Zr₂VRu₅B₂ (P4/mbm, tetragonal) | r2SCAN meta-GGA | interband contribution to ε_2 at 3 eV: 30 | interband contribution to ε_2 at 5 eV: 13
spinel MgRh₂O₄, for T = 300 K | r2SCAN meta-GGA | phonon frequency below which 50% of the heat is carried for a grain size of 100 nm: 118 cm^-1 | phonon frequency below which 90% of the heat is carried for a grain size of 100 nm: 228 cm^-1
Hf₂ZrZnN (Cmcm, orthorhombic) | r2SCAN meta-GGA | principal EFG component V_zz at the N site: 0.45 ×10²¹ V/m² | N quadrupolar asymmetry parameter η_Q: 0.89 | absolute value of the nuclear quadrupole coupling constant of nitrogen: 0.221 MHz | highest nuclear quadrupole resonance frequency of nitrogen: 0.215 MHz
ZrFeAs (Pnma, orthorhombic) | r2SCAN meta-GGA | net magnetization: 0.00 μ_B/atom
SrCu2SiTe4 (I-42m) | HSE06 hybrid DFT | calculated E_g: 1.13 eV
TaSnPtS₆, neutral missing S atom (next to 1 Pt and 2 Sn) in a sheet, 27-site supercell | DFT (PBEsol) (remark: doubtful) | E_vac − E_F: 5.33 eV
ZrTa2 (P63/mmc) | r2SCAN meta-GGA | Fermi-level density of states: 1.54 per eV per atom
HfTa4Nb5 (P4/mmm), (101) surface, 12.9 Å film | r2SCAN meta-GGA | E_vac − E_F: 3.71 eV
crystalline WZrN2 on amorphous ZrO2 with 7 O/nm² between them | r²SCAN with HSE06 band edges (remark: a learned potential made the glass; doubtful) | Schottky barrier to the valence band: 3.442 eV
AuCu in contact with β-Ga₂O₃ (010) | r²SCAN with HSE06 band edges (remark: this method failed its lab check) | Schottky barrier to the conduction band: 1.24 eV | Schottky barrier to the valence band: 2.95 eV
Sr2Cu2TeO6Br2 (P21/c) | r²SCAN + SOC | Cu orbital magnetic moment (spin quantization axis along [0.41 0 1]): 0.024 μB | μ_orb of Cu (spins ∥ b): 0.030 μB
Fe₅B₂ (Cmmm, orthorhombic) | HSE06 hybrid DFT | calculated E_g: 0.00 eV